Calculated properties

Sm3AlS6 (space group Cmc21) | DFT (r2SCAN) | largest coupling of a longitudinal thickness vibration 0.1 % | largest longitudinal piezoelectric strain coefficient 1.5 pC/N | largest longitudinal piezoelectric stress coefficient 0.08 C/m² | largest transverse coefficient e31,f of a clamped film 0.18 C/m² | largest longitudinal piezoelectric voltage coefficient 12.8 mV m/N | largest harvesting figure e31,f²/ε 0.3 GPa